PET-OMAD-S (machine-learned potential) predicts that Al2As3Ga2P in P3m1 has a volume of the conventional unit cell of 177.3 Å³ and a number of formula units Z of 1.

r²SCAN gives Sm2CoCrO6 in P21/c a unit cell volume (Z = 2) of 218.8 Å³.

r²SCAN gives C2NbTa in R3m a unit-cell volume (hexagonal axes) of 136.7 Å³ and a number of formula units Z of 3.

vdW-DF2 gives hexagonal MnPtGa in P63/mmc a cell volume V (6 atoms) of 99.96 Å³.

HISS predicts that Cu3O in P-31m has a unit cell volume of 87.72 Å³, a number of atoms in the cell of 8 and a volume per atom of 10.96 Å³.

LDA predicts that AgAl3Cu3 in R3m has a volume of the unit cell (hexagonal axes, Z = 3) of 281.6 Å³ and a volume per atom of 13.41 Å³.

r²SCAN predicts that CaCu4La in Imm2 has a unit cell volume of 228.9 Å³, a number of atoms in the cell of 12 and a volume per atom of 19.08 Å³.

GGA-PBEsol predicts that O6Si2Sn in C2 has a unit-cell volume (Z = 2) of 254.6 Å³.

r²SCAN predicts that NaO in P-62m has a cell volume of 145.6 Å³ and a number of atoms in the cell of 12.

GGA-PBEsol predicts that F4K2OSTe in Cm has a unit cell volume (Z = 2) of 367.9 Å³.

HSE06+D3 gives HfSe6Zr2 in P-31m a unit cell volume (9 atoms) of 231.8 Å³.

GGA-PBEsol gives CCo6Zn2 in P4/mmm a volume of the conventional unit cell of 93.78 Å³ and a number of atoms in the cell of 9.